Calculated properties

formula, symmetry, method, result
InAu14Cu, "Amm2, No. 38", r2SCAN, unit cell volume 557.4 Å³; number of formula units Z 2
Be2ScTaO6, R-3, r2SCAN, volume of the unit cell (hexagonal axes) 300.3 Å³; number of atoms in the cell 30; volume per atom 10.01 Å³
CuPt-ordered GaAlAs2, R3m, r2SCAN, unit cell volume (hexagonal axes) 274.0 Å³; number of formula units Z 3
NbBa2ScO6, "Amm2, No. 38", MACE-MPA-0 (machine-learned potential), conventional cell volume 294.2 Å³; number of atoms in the cell 20
KMoSbO6, Ima2, r2SCAN, volume of the unit cell 558.7 Å³; number of formula units Z 4
Cd2Zn2SSeTe2, "Fmm2, No. 42", r2SCAN, cell volume V 886.2 Å³; number of formula units Z 4
ScGdO3, "Pnma, No. 62", HISS, unit-cell volume (20 atoms) 248.3 Å³
WO2F, "I4/mcm, No. 140", PBE0, volume of the conventional unit cell (Z = 4) 233.6 Å³; volume per atom 14.60 Å³
Ga2BaSi2, "Cmcm, No. 63", r2SCAN, unit cell volume (20 atoms) 458.6 Å³
Al3Co2, "P-3m1, No. 164", LDA, unit-cell volume 64.93 Å³; number of atoms in the cell 5
RuZrCu2O6, "P1, No. 1", r2SCAN, unit cell volume 113.2 Å³; number of formula units Z 1
Ir2ZnSe4, "Fd-3m, No. 227", r²SCAN+rVV10, unit cell volume 1143 Å³; number of formula units Z 8
WInO3, "P-1, No. 2", r2SCAN, volume of the conventional unit cell 813.6 Å³; number of atoms in the cell 60
ZnPtGe, "Pnma, No. 62", r2SCAN, volume of the conventional unit cell (Z = 4) 190.4 Å³
CuPd5As, "P4/mmm, No. 123", r2SCAN, unit cell volume (7 atoms) 106.4 Å³
ZnSnN2, R3m, RPBE+U, cell volume V (hexagonal axes) 168.1 Å³; number of atoms in the cell 12; volume per atom 14.01 Å³
CuNi6Co, "P4/mmm, No. 123", r2SCAN, cell volume (Z = 1) 85.04 Å³
BaPb3, R-3m, PBEsol, unit cell volume (hexagonal axes) 1171 Å³; number of atoms in the cell 36
chalcopyrite GaAgTe2, -, r2SCAN, cell volume V 488.2 Å³; number of formula units Z 4; volume per atom 30.51 Å³
Y4Ir7Ga6, Im-3m, PBE, cell volume V 596.7 Å³; number of formula units Z 2
GaNi4Pt4, "I4/mmm, No. 139", HSEsol, unit cell volume (18 atoms) 233.9 Å³
MnTe2S6, "C2/m, No. 12", rVV10, conventional cell volume (Z = 2) 419.8 Å³; volume per atom 23.32 Å³
Na6SbPTe8, Amm2, PBE, cell volume V 1026 Å³; number of atoms in the cell 32
C5H12S4, "I-4, No. 82", rVV10, cell volume V 467.7 Å³; number of formula units Z 2
Cd3S2Se, "I-4m2, No. 119", PET-MAD-S 1.6 (machine-learned potential), unit-cell volume 317.6 Å³; number of formula units Z 2
GeSi3, P-4m2, WC, unit cell volume 82.96 Å³; number of atoms in the cell 4; volume per atom 20.74 Å³
ZnMg2Ba3B3O9F3, "R3, No. 146", SevenNet-0 (machine-learned potential), "cell volume (hexagonal axes, 63 atoms) 887.0 Å³"
Mg3SeS2, "Cmcm, No. 63", PET-OMAD-S (machine-learned potential), conventional cell volume (Z = 4) 442.3 Å³
CuBaAs, "I41md, No. 109", PET-OMat-S (machine-learned potential), unit cell volume (Z = 4) 306.3 Å³
Hf2Nb5, R-3m, LDA, "volume of the unit cell (hexagonal axes, 21 atoms) 376.4 Å³"
Na2Be4(B2O5)(BO3)2, P1, r²SCAN+rVV10, unit-cell volume (Z = 8) 1588 Å³
GaAuZr, "P-6m2, No. 187", r2SCAN, unit cell volume 111.0 Å³; number of atoms in the cell 6